Calculated properties

At the r²SCAN+rVV10 level, a Ni (100)/Si₃Ge (110) [diamond structure (100)] junction shows a shortest distance across the interface of 2.25 Å and an interface dipole potential step ΔV of 0.16 eV.
At the r²SCAN+rVV10 level, a LaSb (100)/LiBr (110) junction shows a shortest distance across the interface of 2.86 Å and an interface dipole potential step ΔV of 0.308 eV.
According to r²SCAN+rVV10, a Ta₂Ni (211)/CdTe (110) junction has a shortest distance across the interface of 2.51 Å and an interface dipole potential step ΔV of 0.19 eV.
According to r²SCAN+rVV10, an AlB2-type YSi₂ (112̄0)/HfGeO₄ (112) junction has a shortest distance across the interface of 1.65 Å and an interface dipole potential step ΔV of -1.06 eV.
According to r²SCAN+rVV10, a Si (100)/CaGeN₂ (001) junction has a shortest distance across the interface of 1.71 Å.
According to r²SCAN+rVV10, Pm-3m ZrRh3(100) on Fm-3m MgSe(100) has a shortest distance across the interface of 2.64 Å and an interface dipole potential step ΔV of 1.97 eV.
According to r²SCAN+rVV10, a trigonal SiO₂ (011̄1)/BAs (110) junction has a shortest distance across the interface of 1.38 Å.
According to r²SCAN+rVV10, P6/mmm YCu5(0001) on F-43m AlSb(111)B, fit 2 has a shortest distance across the interface of 2.55 Å and an interface dipole potential step ΔV of -1.00 eV.
According to r²SCAN+rVV10, Pm-3m FeNi3(100) on P42/nmc ZrO2(001) has a shortest distance across the interface of 1.97 Å and an interface dipole potential step ΔV of 0.26 eV.
At the r²SCAN+rVV10 level, Cmcm CaAg(010) on P63/mmc MoS2(0001) shows a shortest distance across the interface of 2.71 Å and an interface dipole potential step ΔV of -2.09 eV.
According to r²SCAN+rVV10, I-4 ZnAl2Te4(100) on Fd-3m Si(100), fit 2 has a shortest distance across the interface of 2.43 Å and an interface dipole potential step ΔV of 0.356 eV.
At the r²SCAN+rVV10 level, a Cu₃Ge (100)/K₂Se (111) junction shows a shortest distance across the interface of 3.15 Å and an interface dipole potential step ΔV of 2.11 eV.
According to r²SCAN+rVV10, a ScGe (001)/AsS₂ (100) junction has a shortest distance across the interface of 2.39 Å and an interface dipole potential step ΔV of -1.09 eV.
According to r²SCAN+rVV10, Cmcm TiSi2(001) on Cmce P(010) has a shortest distance across the interface of 2.18 Å and an interface dipole potential step ΔV of -0.133 eV.
According to r²SCAN+rVV10, a cubic TaN (100)/Sc₂O₃ (100) junction has a shortest distance across the interface of 1.94 Å and an interface dipole potential step ΔV of -0.801 eV.
At the r²SCAN+rVV10 level, a PtTe₂ (0001)/MgF₂ (101) junction shows a shortest distance across the interface of 3.04 Å and an interface dipole potential step ΔV of -0.295 eV.
At the r²SCAN+rVV10 level, an YMg (100)/SrS (100) junction shows a shortest distance across the interface of 2.81 Å and an interface dipole potential step ΔV of 1.12 eV.
According to r²SCAN+rVV10, a MgAu (110)/CdTe (110) junction has a shortest distance across the interface of 2.77 Å and an interface dipole potential step ΔV of -0.26 eV.
At the r²SCAN+rVV10 level, Ccce AuSn4(010) on I41/a HfGeO4(112) shows a shortest distance across the interface of 2.13 Å and an interface dipole potential step ΔV of -0.776 eV.
According to r²SCAN+rVV10, a VB₂ (101̄1)/Bi₂Te₂S (0001) junction has a shortest distance across the interface of 2.65 Å.
At the r²SCAN+rVV10 level, a PtGe (101)/AlF₃ (011̄2) junction shows a shortest distance across the interface of 2.22 Å and an interface dipole potential step ΔV of -0.06 eV.
According to r²SCAN+rVV10, a SiO₂ (001) [P4₁2₁2]/ScAlO₃ (100) junction, coincidence cell 2 has a shortest distance across the interface of 1.62 Å.
According to r²SCAN+rVV10, P4/mbm Hf3Si2(110) on I-4 ZnGa2S4(100) has a shortest distance across the interface of 2.46 Å and an interface dipole potential step ΔV of -1.05 eV.
At the r²SCAN+rVV10 level, a TaNi₃ (001)/AlF₃ (101̄1) junction shows a shortest distance across the interface of 1.95 Å and an interface dipole potential step ΔV of -2.32 eV.
At the r²SCAN+rVV10 level, a TiAl (101)/SnSe (100) [Pnma] junction shows a shortest distance across the interface of 2.43 Å and an interface dipole potential step ΔV of 0.13 eV.
According to r²SCAN+rVV10, a Cr₃Si (110)/CoSb₃ (110) junction has a shortest distance across the interface of 2.57 Å and an interface dipole potential step ΔV of -0.311 eV.
According to r²SCAN+rVV10, Fm-3m Cu(111) on Fd-3m Si(111) has a shortest distance across the interface of 2.31 Å and an interface dipole potential step ΔV of 0.00490 eV.
According to r²SCAN+rVV10, P-3m1 PtSe2(0001) on P-3m1 MgBr2(0001) has a shortest distance across the interface of 3.79 Å and an interface dipole potential step ΔV of 0.273 eV.
At the r²SCAN+rVV10 level, Pm-3m TiTc(111) on P-3m1 BaMg2As2(0001) shows a shortest distance across the interface of 2.63 Å and an interface dipole potential step ΔV of 1.41 eV.
According to r²SCAN+rVV10, a VTc (110)/SnF₄ (001) junction, coincidence cell 2 has a shortest distance across the interface of 2.02 Å and an interface dipole potential step ΔV of -2.56 eV.
At the r²SCAN+rVV10 level, I-42m Cu2CdGeTe4(001) on F-43m BP(100) shows a shortest distance across the interface of 2.11 Å.
According to r²SCAN+rVV10, a CoAl (100)/GaF₃ (112̄0) junction, coincidence cell 2 has a shortest distance across the interface of 1.68 Å and an interface dipole potential step ΔV of -3.40 eV.